First-principles data

formula & space group & method & remark & result \\
\hline
LaZnSi & No. 129 & DFT (PBEsol) & - & volume of the conventional unit cell 132.1 Å³; number of atoms in the cell 6; volume per atom 22.01 Å³ \\
Bi$_{2}$Ge$_{3}$Te$_{6}$ & No. 166 & r²SCAN+D4 & - & cell volume (hexagonal axes) 1003 Å³; number of formula units Z 3 \\
NaRh$_{2}$NbO$_{6}$ & No. 19 & DFT (r2SCAN) & - & cell volume (80 atoms) 904.0 Å³; volume per atom 11.30 Å³ \\
LaThN$_{2}$Br & No. 10 & r²SCAN+rVV10 & - & conventional cell volume (Z = 2) 217.1 Å³ \\
tin diselenide & No. 43 & DFT (r2SCAN) & - & unit cell volume 2587 Å³; number of formula units Z 24 \\
Fe$_{2}$VO$_{5}$ & No. 36 & r²SCAN+U & - & cell volume V (Z = 4) 359.7 Å³ \\
Y6ScAlN8 & P2/m & DFT (r2SCAN) & - & volume of the unit cell 215.8 Å³; number of formula units Z 1 \\
Lu2Y2ON3 & P4/mmm & DFT (PBE) & - & conventional cell volume (Z = 1) 111.2 Å³ \\
InGa$_{3}$Al$_{2}$N$_{6}$ & No. 25 & DFT (r2SCAN) & - & unit cell volume 140.3 Å³; number of formula units Z 1 \\
PbSiC$_{2}$ & No. 186 & PET-MAD-S 1.6 (machine-learned potential) & - & conventional cell volume (Z = 2) 113.3 Å³; volume per atom 14.16 Å³ \\
Co$_{2}$CuIn & No. 123 & DFT (PBEsol) & doubtful: it relaxed to a cell whose proportions differ from the given one's by over 8% & unit cell volume 51.36 Å³; number of atoms in the cell 4 \\
CdGa4Sb4Se & R3m & r²SCAN+rVV10 & - & unit cell volume (hexagonal axes, 30 atoms) 853.5 Å³ \\